Calculated properties

1. GaAs/Al0.0625Ga0.9375As0.6875P0.3125 grown on GaAs(001): HSE06 + spin-orbit coupling electron barrier from GaAs into Al0.0625Ga0.9375As0.6875P0.3125 0.190 eV, hole barrier from GaAs into Al0.0625Ga0.9375As0.6875P0.3125 0.122 eV, calculated bandgap of GaAs 1.30 eV, calculated bandgap of Al0.0625Ga0.9375As0.6875P0.3125 1.62 eV
2. Ba2NpMoO6 (I4/m): r²SCAN+U shifted to the HSE06 gap calculated absorption onset relative to the band gap 0.16 eV, lowest photon energy with direct absorption coefficient α_dir ≥ 10 μm⁻¹ 2.06 eV, maximum theoretical PV efficiency for a 0.5-micrometer-thick absorber (direct absorption only) 25.1 %
3. Ga2Al6N6AsP (Cm, monoclinic), +1% axial strain in the [100] direction: HSE06 calculated energy gap 0.36 eV
4. La2RuAg (Amm2, orthorhombic): r²SCAN electron occupation of the 5d subshell per lanthanum atom 2.2, occupied La 5d band center relative to the Fermi level -2.00 eV, electron occupation of the 4f subshell per lanthanum atom 0.2, occupied La 4f band center relative to the Fermi level -1.77 eV, electron occupation of the 4d subshell per ruthenium atom 7.4, occupied Ru 4d band center relative to the Fermi level -1.99 eV
5. Sc4Ru3Ga (R-3m, rhombohedral): r²SCAN (remark: metallic, and in good metals electrons carry most of the heat) bulk/shear modulus ratio 2.59, v_l 5.47 km/s, S-wave velocity V_S 2.76 km/s, Debye velocity 3.10 km/s, Debye temperature (Θ_D) 360 K, minimum lattice thermal conductivity κ_min 0.93 W/(m·K)
6. BaNi2Zn9 (I41/amd, tetragonal): r²SCAN first-neighbor distance r(Ni–Zn) 2.49 Å, first-neighbor distance r(Ba–Zn) 3.37 Å
7. Cd3Te2S (P3m1, trigonal): HSE06 + spin-orbit coupling relaxation-time-normalized electrical conductivity of the undoped crystal at 600 K 0.0030 ×10¹⁸ per Ω m s, relaxation-time-normalized electrical conductivity of the undoped crystal at 900 K 0.049 ×10¹⁸ per Ω m s
8. Mn2Ga3 (P4/m), (210) surface: r²SCAN work function Φ 4.53 eV